Formula, Space group, Functional, Result
sulvanite-type Cu3TaSe4, P-43m, r²SCAN, unit cell volume (Z = 1) 182.2 Å³; volume per atom 22.77 Å³
SrMgAl3 intermetallic, "I-4m2, tetragonal", PET-MAD-S 1.6 (machine-learned potential), unit cell volume (10 atoms) 236.0 Å³; volume per atom 23.60 Å³
alpha-BeI2, Ibam, r²SCAN+rVV10, unit cell volume 410.3 Å³; number of atoms in the cell 12
double perovskite tricalcium tungstate, -, PBE0, unit cell volume 257.0 Å³; number of atoms in the cell 20
ZnTe, F-43m, LDA, unit cell volume 221.9 Å³; number of formula units Z 4; volume per atom 27.74 Å³
K2MnSe4 (potassium manganese selenide), "I-42d, tetragonal", r²SCAN, unit cell volume 895.2 Å³; number of atoms in the cell 28
CuAl2Se4 (copper aluminum selenide), "P-42m, tetragonal", PET-OMAD-S (machine-learned potential), unit cell volume 158.1 Å³; number of atoms in the cell 7; volume per atom 22.58 Å³
WSeTe, "P63mc, hexagonal", vdW-DF-cx, unit cell volume (Z = 2) 136.4 Å³
Co3TiS5 (cobalt titanium sulfide), "P-3m1, trigonal", r²SCAN+rVV10, unit cell volume 1084 Å³; number of formula units Z 8
spinel silicon nitride, -, vdW-DF-cx, unit cell volume (Z = 8) 473.1 Å³
BiBaO2I, "I4mm, tetragonal", r²SCAN+rVV10, unit cell volume 240.7 Å³; number of formula units Z 2
HfTi3Sn2, P-3m1, SevenNet-l3i5 (machine-learned potential), unit cell volume 232.2 Å³; number of formula units Z 2; volume per atom 19.35 Å³
Cu3Al intermetallic, "P4/mmm, tetragonal", vdW-DF3-opt2, unit cell volume 48.50 Å³; number of atoms in the cell 4; volume per atom 12.13 Å³
MoSiC2, "P-4m2, tetragonal", r²SCAN, unit cell volume (Z = 1) 47.01 Å³
CdZnTe2 (cadmium zinc telluride), "P-4m2, tetragonal", PBE, unit cell volume (4 atoms) 131.0 Å³
L21 AlNi2Zr, -, HSE06, unit cell volume 224.8 Å³; number of formula units Z 4